DFT results

[r²SCAN+rVV10] AlGaAs2 (100) [zincblende (110)]/InGaAs2 (100) [zincblende (110)] interface: ideal work of adhesion = 1.73 J m-2, shortest interfacial contact distance = 2.46 Å, interface dipole potential step = -0.07 eV